PBEsol+DMFT run on Ir1 Rh2 Zn1 (100) (I4̄m2, no. 119), slab thickness = 3.8 Å finished: electronic heat capacity coefficient γ = 14.080 mJ/(mol K²)
PBEsol+DMFT run on Ti3Pt (Pm-3m) finished: electronic heat capacity coefficient γ = 16.968 mJ/(mol K²)
PBEsol+DMFT run on Nb2 Sn1 Te6 (C2/m, no. 12) finished: electronic heat capacity coefficient γ = 9.639 mJ/(mol K²)
PBEsol+DMFT run on CoCu2Al2 (I4/mmm) finished: electronic heat capacity coefficient γ = 42.980 mJ/(mol K²)